Calculated properties

[r2SCAN+rVV10] Mg(HSeO3)2·4H2O (C2/c, monoclinic): average Bader volume of Mg = 4.6 Å3, average Bader volume of H = 1.6 Å3, average Bader volume of Se = 17.5 Å3, average Bader volume of O = 17.3 Å3
[r²SCAN] K4SiO4 (P21/c): average Bader volume of K = 20.0 Å3, average Bader volume of Si = 3.0 Å3, average Bader volume of O = 18.5 Å3
[r²SCAN] SrIrSb (Pnma, orthorhombic): average Bader volume of Sr = 17.9 Å3, average Bader volume of Ir = 27.6 Å3, average Bader volume of Sb = 24.8 Å3
[r²SCAN] Gd3Pt2In3 (P-62m, hexagonal): average Bader volume of Gd = 17.8 Å3, average Bader volume of Pt = 27.2 Å3, average Bader volume of In = 27.7 Å3
[r²SCAN] HfPd12Au6 (R-3, rhombohedral): average Bader volume of Hf = 12.2 Å3, average Bader volume of Pd = 15.5 Å3, average Bader volume of Au = 17.3 Å3
[r²SCAN] ZrPd15Sn4 (P4/mmm): average Bader volume of Zr = 12.3 Å3, average Bader volume of Pd = 16.4 Å3, average Bader volume of Sn = 15.6 Å3
[r²SCAN] MgAgSn (I4/mmm, tetragonal): average Bader volume of Mg = 6.6 Å3, average Bader volume of Ag = 24.5 Å3, average Bader volume of Sn = 33.9 Å3
[r²SCAN] La5Cu19P12 (P-62m): average Bader volume of La = 19.9 Å3, average Bader volume of Cu = 12.3 Å3, average Bader volume of P = 18.6 Å3
[r²SCAN] Y2ScIn3 (P4/mmm, tetragonal): average Bader volume of Y = 18.6 Å3, average Bader volume of Sc = 13.7 Å3, average Bader volume of In = 33.2 Å3
[r2SCAN+rVV10] KSnS3 (P-1, triclinic): average Bader volume of K = 22.0 Å3, average Bader volume of Sn = 16.3 Å3, average Bader volume of S = 31.0 Å3
[r2SCAN+rVV10] C12H12AuClF6N3P (P-1, triclinic): average Bader volume of N = 11.3 Å3, average Bader volume of H = 6.0 Å3, average Bader volume of Au = 18.4 Å3, average Bader volume of C = 9.6 Å3, average Bader volume of P = 2.1 Å3, average Bader volume of Cl = 30.6 Å3
[r²SCAN] Cu2GaBSe4 (I-4, tetragonal): average Bader volume of Cu = 14.9 Å3, average Bader volume of Ga = 14.4 Å3, average Bader volume of B = 7.2 Å3, average Bader volume of Se = 25.7 Å3
[r2SCAN+U] SrAcCoO4 (Ama2, orthorhombic): average Bader volume of Sr = 16.0 Å3, average Bader volume of Co = 7.5 Å3, average Bader volume of Ac = 20.6 Å3, average Bader volume of O = 13.0 Å3
[r2SCAN+rVV10] VHBrCl6 (P1): average Bader volume of V = 8.7 Å3, average Bader volume of H = 3.9 Å3, average Bader volume of Br = 31.6 Å3, average Bader volume of Cl = 30.0 Å3
[r²SCAN] Y4Ag3Au2 (P-3m1, trigonal): average Bader volume of Y = 16.6 Å3, average Bader volume of Ag = 25.5 Å3, average Bader volume of Au = 31.2 Å3
[r²SCAN] Na2ClF6 (P2_1/c, monoclinic): average Bader volume of Na = 8.6 Å3, average Bader volume of Cl = 10.3 Å3, average Bader volume of F = 15.8 Å3
[r²SCAN] ZrVFe4 (F-43m): average Bader volume of Zr = 13.8 Å3, average Bader volume of V = 12.6 Å3, average Bader volume of Fe = 14.2 Å3
[r2SCAN+rVV10] PdC6N4H8Cl2 (P-1, triclinic): average Bader volume of Pd = 18.1 Å3, average Bader volume of C = 10.9 Å3, average Bader volume of N = 11.4 Å3, average Bader volume of H = 5.1 Å3, average Bader volume of Cl = 29.3 Å3
[r²SCAN] KScNb6Cl18 (R3, rhombohedral): average Bader volume of K = 22.9 Å3, average Bader volume of Sc = 9.9 Å3, average Bader volume of Nb = 13.8 Å3, average Bader volume of Cl = 27.4 Å3
[r2SCAN+rVV10] La2YSb3 (C2/m, monoclinic): average Bader volume of La = 24.1 Å3, average Bader volume of Y = 17.5 Å3, average Bader volume of Sb = 44.2 Å3
[r2SCAN+rVV10] CsPuSnSe3 (P2_1/m, monoclinic): average Bader volume of Cs = 39.2 Å3, average Bader volume of Pu = 21.6 Å3, average Bader volume of Sn = 25.7 Å3, average Bader volume of Se = 38.9 Å3
[r²SCAN] Ca2MgIr2Al (Ibam, orthorhombic): average Bader volume of Ca = 14.7 Å3, average Bader volume of Mg = 6.0 Å3, average Bader volume of Ir = 40.9 Å3, average Bader volume of Al = 6.9 Å3
[r²SCAN] Y3ScIn4 (P4/mmm, tetragonal): average Bader volume of Y = 18.6 Å3, average Bader volume of Sc = 13.7 Å3, average Bader volume of In = 33.5 Å3
[r²SCAN] HfMnAs2 (P-6m2, hexagonal): average Bader volume of Hf = 14.2 Å3, average Bader volume of Mn = 11.9 Å3, average Bader volume of As = 24.8 Å3